Computed values

When t-HfO₂ (under an applied pressure of 2.5 GPa) is calculated with GGA-PBEsol, the mean κ_lat (T = 300 K) is 5.513 W/mK, the κ_lat ⊥ c at 300 K is 5.984 W/mK, the lattice contribution to the c-axis thermal conductivity at 300 K is 4.573 W/mK and the Tr(κL)/3 at 300 K with zero isotopic mass variance is 5.519 W/mK. Measurements on HfO2 (phase not stated) at ambient pressure find a thermal conductivity of 1.14 W/(m K) (298 to 698 K), a thermal conductivity of 1.73 W/(m K) (ceramic) and a thermal conductivity of 1.1 W/(m K) (298 K).
When Al₃AsP₂ (space group No. 156) (+0.75% axial strain in the [11̄00] direction) is calculated with PET-OMAD-S (machine-learned potential), the mean κ_lat (T = 300 K) is 42.93 W/mK, the κ_lat ⊥ c at 300 K is 49.39 W/mK, the lattice contribution to the c-axis thermal conductivity at 300 K is 30.00 W/mK and the Tr(κL)/3 at 300 K with zero isotopic mass variance is 42.93 W/mK.
When AlSb (space group F-43m) is calculated with PET-MAD-S 1.6+D3(BJ) (machine-learned potential), the mean κ_lat (T = 300 K) is 44.91 W/mK and the Tr(κL)/3 at 300 K with zero isotopic mass variance is 45.95 W/mK. As measured, it has a thermal conductivity of 60 W/(m K) (sphalerite, 300 K).